Simulation summary

CoMn3O8 in R-3m
functional: r²SCAN+U+rVV10
other spins edge below the valence band top: 0.12 eV
other spins edge above the conduction band bottom: 0.32 eV

In1 Rh1 Sc4 in F-43m
functional: DFT-r2SCAN
net magnetic moment: 0.07 μB/atom

HfPtS2Se2 in C2/m
functional: r²SCAN+rVV10
lowest optical phonon at the zone centre (negative if imaginary): -69.82 cm⁻¹

ordered Al2Se2Te0.5S0.5 in Pmm2, (100) plane strained biaxially by +1.5%
functional: CHGNet 0.3.0 (machine-learned potential)
volume: 28.7 Å³/atom

C7 Ge8 Si1 in P3m1, pressurized to 0.5 GPa
functional: GFN1-xTB (tight binding)
volume: 14.1 Å³/atom

Co3Al2 in R-3m, +1.6% uniaxial strain along [0001]
functional: DFT-r2SCAN
mean transverse strain: -0.151 %

Ir1 Ru3 in P-6m2, (11-20) surface plane, 6.7 Å thick film
functional: vdW-DF-cx
density of states within about 0.2 eV of the Fermi level: 1.302 states/eV per atom

Ac1 Lu1 S3 in Cmcm
functional: DFT-PBEsol
lowest optical phonon at the zone centre (negative if imaginary): 53.60 cm⁻¹

N2 Nb1 Y1 in P63/mmc, conduction electrons
functional: HSE06 + spin-orbit coupling
highest power factor over relaxation time (with a coefficient of at least 100 microvolt per K, 600 K): 26 ×10¹⁰ W/(m K² s)

Co1 Cs1 F6 in C2/m
functional: DFT-HSE06
theoretical least direct gap: 3.10 eV

Ca1 F8 Li1 U1 in I-4
functional: r²SCAN+U
energy above hull: 56 meV/atom
density: 4.86 g/cm³

monoclinic silver antimony sulfide in C2/c, 121Sb Mössbauer spectrum
functional: DFT-r2SCAN
isomer shift against InSb (Sb): -4.81 mm/s
quadrupole coupling (Sb): 10.44 mm/s
field gradient Vzz (Sb): -23.8 ×10²¹ V/m²
field gradient's asymmetry (Sb): 0.30

Ag3 As2 K3 in R-3m, Gd-for-Ag substitution
functional: r²SCAN+rVV10 with HSE06 band edges
remark: 4f levels left out
transition level above valence band (+2/+1): 0.32 eV
transition level below conduction band (+2/+1): 1.31 eV
transition level above valence band (+1/0): 1.14 eV
transition level below conduction band (+1/0): 0.50 eV

Br4 Cl2 Fr2 Nb1 in I4/mmm
functional: DFT-HSE06
theoretical least direct gap: 1.58 eV

NaPCO in R-3
functional: HISS+SOC
theoretical band gap: 4.49 eV

TiN (100) contact to 1L-MoSe2
functional: r²SCAN+rVV10
unrelaxed work of separation: 0.874 J/m²
spacing: 2.89 Å
work function of the contact: 2.81 eV
change of vacuum level on adding the sheet: 1.23 eV

CaIn2P2 in P63/mmc
functional: DFT-r2SCAN
strongest Raman line: 163 cm-1
strongest Raman line percent of area: 76
strongest Raman line efficiency: 3400 ×10⁻⁹ per cm per sr
total Raman efficiency: 4500 ×10⁻⁹ per cm per sr
mean electronic permittivity: 10.13

Ba1 P4 Te2 in Pnma, conduction electrons
functional: HSE06 + spin-orbit coupling
Seebeck coefficient at 900 K (doping 1e+18 per cm³): -646 μV/K
Seebeck coefficient at 900 K (doping 1e+19 per cm³): -449 μV/K
Seebeck coefficient at 900 K (doping 1e+20 per cm³): -265 μV/K
Seebeck coefficient at 900 K (doping 1e+21 per cm³): -125 μV/K

HfZrCu3 in Cmcm
functional: DFT-r2SCAN
formation energy: -0.12 eV/atom

Cu1 Ge2 O6 Zn1 in C2/c
functional: r²SCAN+U
formation energy: -1.62 eV/atom

Ba6 O2 Rh1 in C2/m
functional: r²SCAN+rVV10
cohesive energy: 4.02 eV/atom
density: 4.11 g/cm³

lithium hafnium chloride in R-3, [11-20] axis strained uniaxially by -2%
functional: HSE06+D3
lowest optical phonon at the zone centre (negative if imaginary): 87.01 cm⁻¹

Mn1 Ni7 in R-3m, with the lattice vectors of MnPd7
functional: DFT-PBEsol
density of states within about 0.4 eV of the Fermi level: 1.722 states/eV per atom
spin polarisation near the Fermi level: -62.59 %
shear modulus (Hill average): 33.73 GPa
Young's modulus (Hill average): 68.16 GPa
elastic constant C11: 71.33 GPa
elastic constant C12: 1.12 GPa

Ag1 In1 S4 Zn2 in P3m1
functional: r²SCAN+rVV10
formation energy: -0.74 eV/atom